[r²SCAN] rhombohedral Mg3Ga2O6 (R3m, #160): lowest optical phonon frequency at Γ (imaginary shown as negative) = 65.73 1/cm
[r²SCAN] beta-Ta (P42/mnm): temperature derivative of thermal pressure in the a direction at 300 K = 3.0 MPa/K, temperature derivative of thermal pressure in the b direction at 300 K = 3.0 MPa/K, thermal pressure coefficient along the c axis at 300 K = 3.8 MPa/K
[r2SCAN+U] BaCo2Si2O7 (C2/c): rms displacement of Ba along the a axis at 298 K = 0.109 Å, Ba rms displacement from equilibrium along b, ⟨u_b²⟩^(1/2), at 298 K = 0.099 Å, root mean square atomic displacement (Ba, ∥ c, 298 K) = 0.083 Å, rms displacement of Co along the a axis at 298 K = 0.097 Å, Co rms displacement from equilibrium along b, ⟨u_b²⟩^(1/2), at 298 K = 0.085 Å, root mean square atomic displacement (Co, ∥ c, 298 K) = 0.083 Å
[r²SCAN] cubic Nb3Co (Pm-3n, #223): DOS within ~0.4 eV of E_F = 0.928 states/eV per atom
[HSE] orthorhombic PbGa2Te2Se2 (Cccm, #66): theoretical band gap = 1.81 eV
[r²SCAN] tetragonal CsCdTlF4 (I4mm, #107): lowest optical phonon frequency at Γ (imaginary shown as negative) = -56.16 1/cm, average electronic part of the relative permittivity = 2.724, isotropically averaged refractive index n(λ → ∞) = 1.650, extraordinary minus ordinary refractive index = 0.002
[r²SCAN] film of CoSi2 on 4H-SiC(000-1): interfacial energy per unit area (γ_int) = 2.04 J/m²
[DD-RSH-CAM] BaPd(PO4)2 (C2/m), O vacancy, site 4i at 0.32 0 0.88 (remark: further charges may be stable): ε(+/2+) − E_v = 1.43 eV, E_c − ε(+/2+) = 2.93 eV
[r2SCAN+rVV10] CsSbS2 (P21/c) (remark: without LO-TO splitting): highest-frequency Γ mode without LO–TO splitting = 373 1/cm
[HSE] KAg2AsSe3S (Cm): theoretical band gap = 1.27 eV
[r²SCAN] cubic Nb2F5 (Im-3m, #229) (remark: without LO-TO splitting): highest-frequency Γ mode without LO–TO splitting = 589 1/cm
[r2SCAN shifted to the HSE06 gap] monoclinic SrCdP2O7 (P21/c, #14): refractive index n for 589 nm light polarised almost normal to the a–b plane = 1.65, index of refraction for b-polarized light (589 nm) = 1.65, refractive index n at 9° from [100] (λ = 589 nm) = 1.66
[r²SCAN] orthorhombic PdAgAu(015) surface (Imm2, #44): surface energy = 1.21 J/m²
[r2SCAN+rVV10 with HSE06 band edges] C2/c Nb2O5(100) grown on P63/mmc MoSe2(0001): VBM of Nb2O5 relative to MoSe2 = -2.91 eV, CBM of Nb2O5 relative to MoSe2 = -0.20 eV
[r2SCAN+rVV10] triclinic CsKNbSeS2 (P-1, #2): magnitude of e²qQ/h at the K site = 1.29 MHz, highest zero-field quadrupole resonance frequency of the K nuclei = 0.680 MHz, Nb-site V_zz = -9.63 ×10²¹ V/m², (V_xx − V_yy)/V_zz at the Nb site = 0.69, magnitude of e²qQ/h at the Nb site = 74.5 MHz, highest zero-field quadrupole resonance frequency of the Nb nuclei = 11.9 MHz
[MS0] rhombohedral Sn5S2Se2Te (R3m, #160), 0.5 GPa (remark: doubtful: the cell may not be fully relaxed): volume per atom = 26.6 Å³ per atom
[r2SCAN+rVV10] MgTlP (R-3m): DOS at the Fermi level = 0.060 per eV per atom
[HSE] tetragonal Ca2La4Ge2ON (I4/mmm, #139): DOS within ~0.2 eV of E_F = 0.503 states/eV per atom
[r²SCAN] trigonal MgIr2O6 (P321, #150): density ρ = 9.14 g/cm³, decomposition energy (negative if stable) = 90 meV per atom, cohesive energy E_c = 4.93 eV per atom, density of states at the Fermi energy = 0.47 per eV per atom
[GGA-PBEsol] trigonal Nb2Co4Si3 (P-3m1, #164), cell parameters taken from Nb2Co4Al3: DOS within ~0.2 eV of E_F = 0.776 states/eV per atom, spin polarization P close to the Fermi level = -35.21 %, maximum local spin moment = 1.062 μB, magnetocrystalline anisotropy K per atom (K > 0 for an easy axis) = 0.065 meV per atom, K_u = 0.801 MJ/m³, element-resolved orbital moment for the most magnetic element = 0.034 μB
[Boltzmann equation in the hybrid HSE06] ZnGa2GeN4 (Pmn21), temperature: 300: mean phonon thermal conductivity at 300 K from Boltzmann transport with the HSE06 hybrid functional = 92.74 W/mK, min. principal κ_L (300 K, BTE, HSE06) = 90.18 W/mK, max/min LTC anisotropy at 300 K (DFT-HSE06 + BTE) = 1.06, HSE06 mean relative line width of the phonon modes at 300 K from the Peierls-Boltzmann equation = 0.45 %, relative coherence contribution to the lattice thermal conductivity at 300 K (BTE, HSE06) = 0.25 %
[GGA-PBEsol] V2NiAl2B2 (Cmmm): DOS within ~0.2 eV of E_F = 0.610 states/eV per atom
[r²SCAN] trigonal Zr4Tl2C2N (P-3m1, #164) (remark: the magnetic order is undecided): total magnetic moment per atom = 0.06 μ_B/atom
[HSE06+D3] CdBeTe2 (Pna21): K_HSE06 = 55 GPa, HSE06 shear modulus G = 26 GPa, HSE06 Young's modulus = 66 GPa, average speed of sound = 2.33 km/s, smallest directional shear modulus = 20.5 GPa
[r2SCAN with HSE06 band edges] Ba3MgTa2O9 (P-3m1), Mg vacancy, in the growth that favours it most: defect formation energy at the valence band maximum (q = -2) = 5.52 eV
[r²SCAN] monoclinic Rb2EuGaSi4O12 (C2/c, #15): E above hull = 0.0 meV per atom, cohesive energy E_c = 5.83 eV per atom, density ρ = 3.73 g/cm³
[r²SCAN] hexagonal YRhIn (P-62m, #189): volume per atom = 21.1 Å³ per atom
[r²SCAN] hexagonal SrPd6Al4 (P-6m2, #187): Sr-site V_zz = -3.30 ×10²¹ V/m², (V_xx − V_yy)/V_zz at the Sr site = 0.00, magnitude of e²qQ/h at the Sr site = 24.4 MHz, highest zero-field quadrupole resonance frequency of the Sr nuclei = 4.06 MHz
[r²SCAN] SrLa7Cu3ZnO16 (P1): La 5d electron count per atom (filled states) = 1.2, band center ε_5d − E_VBM of occupied La states = -3.16 eV, La 4f electron count per atom (filled states) = 0.2, band center ε_4f − E_VBM of occupied La states = -2.31 eV, Cu 3d electron count per atom (filled states) = 9.2, band center ε_3d − E_VBM of occupied Cu states = -2.66 eV
[r²SCAN] hexagonal Ca2LaSi6 (P6/mmm, #191): magnitude of e²qQ/h at the La site = 7.10 MHz, highest zero-field quadrupole resonance frequency of the La nuclei = 1.52 MHz, Si-site V_zz = -2.49 ×10²¹ V/m², (V_xx − V_yy)/V_zz at the Si site = 0.28
[HSE06 with spin–orbit coupling] LiBeSb (P63mc), electrons: peak relaxation-time-normalized power factor at 300 K with S at least 100 μV K⁻¹ in absolute value = 20 ×10¹⁰ W/(m K² s)
[r2SCAN+rVV10] triclinic C10H10Br6N2O2U (P-1, #2): ΔE(VB1–VB2) = 0.01 eV